DFT results

hexagonal YAuGa in #194 by r²SCAN -> nearest-neighbour Au–Ga distance 2.59 angstrom, nearest-neighbour Y–Au distance 3.15 angstrom
monoclinic Sc4AgIn in #12 by r²SCAN -> nearest-neighbour Sc–Ag distance 2.92 angstrom, nearest-neighbour Sc–In distance 3.05 angstrom
tetragonal In9Sn2Bi in #123 by r²SCAN -> nearest-neighbour In–Sn distance 3.33 angstrom, minimum In–In interatomic distance 3.35 angstrom, nearest-neighbour In–Bi distance 3.38 angstrom
Y2AuSn3 in Fmmm by r²SCAN -> nearest-neighbour Au–Sn distance 2.62 angstrom, nearest-neighbour Y–Sn distance 3.27 angstrom
monoclinic Zr5Sb in #12 by r²SCAN -> minimum Zr–Zr interatomic distance 3.10 angstrom, nearest-neighbour Zr–Sb distance 3.12 angstrom
Ti3TlC in Pm-3m by r²SCAN -> nearest-neighbour Ti–C distance 2.12 angstrom, nearest-neighbour Ti–Tl distance 3.00 angstrom
trigonal CsNaSbCl6 in #149 by r2SCAN+rVV10 -> nearest-neighbour Sb–Cl distance 2.53 angstrom, nearest-neighbour Na–Cl distance 2.76 angstrom, nearest-neighbour Cs–Cl distance 3.43 angstrom
tetragonal CrPd9Sn2 in #123 by r²SCAN -> nearest-neighbour Cr–Pd distance 2.76 angstrom, minimum Pd–Pd interatomic distance 2.76 angstrom, nearest-neighbour Pd–Sn distance 2.81 angstrom
tetragonal Ba2RhAuGa in #129 by r²SCAN -> nearest-neighbour Rh–Ga distance 2.52 angstrom, nearest-neighbour Ba–Au distance 3.22 angstrom, nearest-neighbour Ba–Rh distance 3.36 angstrom
triclinic Gd2ZnPo2O6(SO4)2 in #2 by r²SCAN -> nearest-neighbour S–O distance 1.48 angstrom, nearest-neighbour Po–O distance 2.00 angstrom, nearest-neighbour Zn–O distance 2.00 angstrom, nearest-neighbour Gd–O distance 2.25 angstrom
trigonal CaMgSnCl6 in #163 by r2SCAN+rVV10 -> nearest-neighbour Mg–Cl distance 2.51 angstrom, nearest-neighbour Ca–Cl distance 2.71 angstrom, nearest-neighbour Sn–Cl distance 2.85 angstrom
trigonal RbNaTeF6 in #149 by r²SCAN -> nearest-neighbour Te–F distance 2.08 angstrom, nearest-neighbour Na–F distance 2.31 angstrom, nearest-neighbour Rb–F distance 2.84 angstrom